Simulation summary

MACE-MPA-0 (machine-learned potential) run on Al4AsSb3 (space group No. 121) finished: cell volume = 449.1 Å³, number of formula units Z = 2
DFT-r2SCAN run on NaCuSe (space group No. 129) finished: unit cell volume = 112.1 Å³, number of formula units Z = 2, volume per atom = 18.68 Å³